Within vdW-DF3-opt2, chlorine nitrate (P21, no. 4) is found to have a formation energy of -0.22 eV/atom.
K2SnF6 (P-3m1) was studied in DFT (r2SCAN), where its formation energy equals -2.99 eV/atom.
Within hybrid DFT (HSE06), ordered CuIn0.5Ga0.5O2 (R-3m, no. 166) is found to have a formation energy of -1.27 eV/atom.
Within DFT (r2SCAN), Th2Pb (I4/mcm, no. 140) is found to have a formation energy of -0.36 eV/atom.
Sr2AsBr (R-3m, no. 166) was studied in DFT-PBEsol, where its formation energy equals -1.64 eV/atom.
Tl2Pb2Se3 (R-3m, no. 166) (no spin) was studied in r²SCAN+rVV10, where its formation energy equals -0.56 eV/atom.
Within DFT (r2SCAN), Th3Cu4Ge4 (Immm, no. 71) is found to have a formation energy of -0.57 eV/atom.
Within HSEsol, Cs2MgTeS (Ima2, no. 46) is found to have a formation energy of -1.31 eV/atom.